Calculated properties

Task: estimate the DFT (r2SCAN) result for ordered ZrGe$_{0.25}$Si$_{0.75}$ (space group Pm).
Answer: interband ε2 (3 eV) 14 and interband ε2 (5 eV) 11

Q: What does DFT (r2SCAN) give for the lanthanum magnesium copper silicide LaMgCuSi$_{2}$ (space group I$\bar{4}$m2)?
A: The interband ε2 (3 eV) is 16 and the interband ε2 (5 eV) is 7.8.

Q: What does DFT (r2SCAN) give for La5Au4Ga (space group P4/mmm)?
A: The interband ε2 (3 eV) is 5.7 and the interband ε2 (5 eV) is 8.3.

Q: What does DFT (r2SCAN) give for the barium palladium gallium germanide Ba$_{2}$Pd$_{3}$Ga$_{4}$Ge (space group P$\bar{4}$m2)?
A: The interband ε2 (0.5 eV) is 75, the interband ε2 (0.75 eV) is 50, the interband ε2 (1 eV) is 40, the interband ε2 (1.25 eV) is 34, the interband ε2 (1.5 eV) is 25 and the interband ε2 (2 eV) is 16.

Q: What does DFT (r2SCAN) give for Ba2SrAu3 (space group P-3m1)?
A: The interband ε2 (0.5 eV) is 37, the interband ε2 (0.75 eV) is 10, the interband ε2 (1 eV) is 7.9, the interband ε2 (1.25 eV) is 6.8, the interband ε2 (1.5 eV) is 6.4 and the interband ε2 (2 eV) is 6.3.

Task: estimate the DFT (r2SCAN) result for the yttrium palladium silicide Y$_{2}$PdSi$_{3}$ (space group P6/mmm).
Answer: interband ε2 (3 eV) 12 and interband ε2 (5 eV) 7.9

Task: estimate the DFT (r2SCAN) result for NbRhPdCu (space group I-4m2).
Answer: interband ε2 (3 eV) 22 and interband ε2 (5 eV) 9.0

Task: estimate the DFT (r2SCAN) result for Au$_{3}$Sn$_{2}$ intermetallic (space group Fdd2).
Answer: interband ε2 (0.5 eV) 173, interband ε2 (0.75 eV) 112, interband ε2 (1 eV) 77, interband ε2 (1.25 eV) 49, interband ε2 (1.5 eV) 35 and interband ε2 (2 eV) 24

Task: estimate the DFT (r2SCAN) result for PrCr$_{2}$Si$_{2}$C (space group P4/mmm).
Answer: interband ε2 (0.5 eV) 54, interband ε2 (0.75 eV) 44, interband ε2 (1 eV) 32, interband ε2 (1.25 eV) 25, interband ε2 (1.5 eV) 20 and interband ε2 (2 eV) 16

Task: estimate the r2SCAN+rVV10 result for Na2PdBr5 (space group Cmcm).
Answer: interband ε2 (3 eV) 1.6 and interband ε2 (5 eV) 0.29

Q: What does DFT (r2SCAN) give for the calcium silicide Ca$_{5}$Si$_{4}$ (space group C2/m)?
A: The interband ε2 (3 eV) is 13 and the interband ε2 (5 eV) is 6.1.

Q: What does DFT (r2SCAN) give for Ti5Ge2Sb (space group I4/mcm)?
A: The interband ε2 (3 eV) is 12 and the interband ε2 (5 eV) is 9.9.

Q: What does DFT (r2SCAN) give for ScMg$_{3}$In$_{4}$ intermetallic (space group I4/mmm)?
A: The interband ε2 (3 eV) is 14 and the interband ε2 (5 eV) is 3.0.

Task: estimate the DFT (r2SCAN) result for the hafnium rhodium germanide Hf$_{2}$Rh$_{5}$Ge (space group Pbam).
Answer: interband ε2 (0.5 eV) 41, interband ε2 (0.75 eV) 24, interband ε2 (1 eV) 27, interband ε2 (1.25 eV) 23, interband ε2 (1.5 eV) 22 and interband ε2 (2 eV) 27

Q: What does DFT (r2SCAN) give for Ti$_{3}$AuIn$_{2}$ intermetallic (space group P4/mmm)?
A: The interband ε2 (0.5 eV) is 32, the interband ε2 (0.75 eV) is 35, the interband ε2 (1 eV) is 36, the interband ε2 (1.25 eV) is 29, the interband ε2 (1.5 eV) is 24 and the interband ε2 (2 eV) is 15.

Q: What does DFT (r2SCAN) give for ordered Ba$_{0.25}$Ca$_{0.75}$Mg$_{2}$ (space group R3m)?
A: The interband ε2 (0.5 eV) is 86, the interband ε2 (0.75 eV) is 51, the interband ε2 (1 eV) is 47, the interband ε2 (1.25 eV) is 26, the interband ε2 (1.5 eV) is 14 and the interband ε2 (2 eV) is 5.8.